First-principles data

[r²SCAN] PbSiSn2 (space group C2): unit cell volume = 516.8 Å³, number of atoms in the cell = 16
[PBEsol] AgCl6Cs2In double perovskite (space group Fm-3m): unit cell volume (40 atoms) = 1119 Å³, volume per atom = 27.98 Å³